We ran r2SCAN+rVV10 with HSE06 band edges on an As vacancy in tetragonal magnesium zinc tin arsenide MgZnSn$_{2}$As$_{4}$ (I$\bar{4}$) (under the most favorable growth conditions for the defect) and found that its formation energy with Fermi level in mid gap is 1.64 eV.

When an O vacancy in tetragonal silver bismuth chromium oxide AgBiCr$_{2}$O$_{8}$ (I$\bar{4}$) (Wyckoff position 8g (0.12, 0.24, 0.42), in equilibrium with the host's decomposition products) is calculated with r2SCAN with HSE06 band edges (remark: further charges may be stable; By its imaginary polar vibration the perfect crystal would distort at 0 K, and these numbers are for the undistorted form), the formation energy with Fermi level in mid gap is 0.21 eV.

When a F substitutional on O in monoclinic titanium tin oxide TiSn$_{9}$O$_{20}$ (C2/m) (4i site, fractional coordinates 0.06, 0, 0.25, growth regime where this defect forms most readily) is calculated with r2SCAN with HSE06 band edges (remark: further charges may be stable), the formation energy with Fermi level in mid gap is -1.05 eV.

We ran r2SCAN with HSE06 band edges on an As substitutional on S in tetragonal InPS$_{4}$ (I$\bar{4}$) (under the most favorable growth conditions for the defect) and found that its formation energy with Fermi level in mid gap is 1.84 eV.